Calculated properties

HSE06 run on theta-Al₂O₃ (C2/m, No. 12), defect pair of a Hf atom occupying an Al lattice site and a Si atom occupying an Al lattice site finished: metastable transition level above valence band (+2/+1) = 5.26 eV, metastable transition level below conduction band (+2/+1) = 1.31 eV, metastable transition level above valence band (+1/0) = 4.47 eV, metastable transition level below conduction band (+1/0) = 2.10 eV